According to LDA, triclinic Zn6S2TeSe3 [P1] ([001] axis strained by +1.5%, remaining dimensions unchanged) has a computed lowest direct bandgap of 1.256 eV.
According to r2SCAN+DMFT at 600 K with U = 6.5 eV and a fixed double counting, rhombohedral Fe3Zn2 [R-3m] (u: 6.5, double counting: fixed, bands: r2scan, kelvin: 600) has a magnetic-ion contribution to the states at the poorer edge of the DMFT gap (0 if there is no gap or a wide band sets it) of 0.00 %.
According to r2SCAN+U, Sr16Cu8O23 [P-1] has a mean Bader effective charge QB of Sr of 1.55 e, a mean Bader effective charge QB of Cu of 0.82 e and a mean Bader effective charge QB of O of -1.36 e.
At the r2SCAN level, a neutral O vacancy in tetragonal scandium orthotantalate (ScTaO4) [I41md] (at the O-rich extreme) shows an E_f of 7.02 eV.
At the r2SCAN level, BiRuSe [P21/c] (at 300 K) shows a lattice thermal conductivity κL of 11 W m-1 K-1, a lattice thermal conductivity without isotope scattering of 12 W m-1 K-1, a lattice thermal conductivity including grain-boundary scattering (100 nm grains) of 5.1 W m-1 K-1, a lattice contribution to the thermal diffusivity of 6.2 mm²/s, an isochoric heat capacity Cv of 1.84 MJ/(m³ K) and a heat-capacity-weighted anharmonic linewidth-to-frequency ratio in percent of 0.42.
According to r2SCAN, hexagonal Ni2SbTe2 [P63/mmc] has a resistivity at 300 K with current parallel to a of 23 μΩ·cm and a c-axis resistivity at 300 K of 87 μΩ·cm.
At the r2SCAN level, monoclinic La6Ag3N [P21/c] shows a Js of 0.062 T and a spin polarization ratio at the Fermi level of 1 %.
At the r2SCAN level, Ba2GaSn2 [C2/m] shows a R(450 nm) of 52 %, a R(550 nm) of 50 %, a R(633 nm) of 49 % and a R(650 nm) of 48 %.